CaFe$_{7}$O$_{12}$ (calcium iron oxide) (Im-3) was studied in DFT (PBEsol) (remark: not the ground state), where its cell volume equals 358.3 Å³, its number of formula units Z equals 2 and its volume per atom equals 8.957 Å³.
Within DFT (r2SCAN), Y3Ir7Ga2 (R-3m) is found to have a cell volume V (hexagonal axes, Z = 3) of 626.0 Å³.
copper(II) chloride (Pnnm) was studied in HSE06+D3, where its conventional cell volume (Z = 2) equals 127.4 Å³.
Ba$_{2}$MgIrO$_{6}$ (barium magnesium iridium oxide) (Fm-3m) was studied in DFT (r2SCAN), where its volume of the conventional unit cell equals 526.8 Å³ and its number of formula units Z equals 4.
CsCl-type ScAg was studied in DFT (PBEsol), where its unit cell volume (2 atoms) equals 38.73 Å³.
Within DFT (PBEsol), CsSbSe$_{2}$ (P2$_{1}$/c) is found to have a cell volume of 554.9 Å³, a number of atoms in the cell of 16 and a volume per atom of 34.68 Å³.
Within r2SCAN+rVV10, CaTiIrO6 (P21) is found to have a cell volume V of 213.8 Å³, a number of atoms in the cell of 18 and a volume per atom of 11.88 Å³.
BaSc$_{2}$ZnSe$_{5}$ (barium scandium zinc selenide) (I4/mcm) was studied in hybrid DFT (HSE06), where its conventional cell volume equals 838.5 Å³, its number of atoms in the cell equals 36 and its volume per atom equals 23.29 Å³.
Within DFT (PBEsol), intermetallic LaPdZnGa$_{2}$ (F222) is found to have a unit cell volume of 381.6 Å³, a number of atoms in the cell of 20 and a volume per atom of 19.08 Å³.
Within DFT (PBEsol), Ba$_{3}$P$_{2}$Se$_{8}$ (R-3m) is found to have a cell volume V (hexagonal axes) of 1095 Å³ and a number of atoms in the cell of 39.
Bi$_{3}$Te$_{4}$ (bismuth telluride) (R-3m) was studied in r2SCAN+rVV10, where its cell volume V (hexagonal axes, 21 atoms) equals 723.9 Å³ and its volume per atom equals 34.47 Å³.
Within PET-OMat-S (machine-learned potential), ThCu4Al8 (I4/mmm) is found to have a conventional cell volume of 408.4 Å³ and a number of atoms in the cell of 26.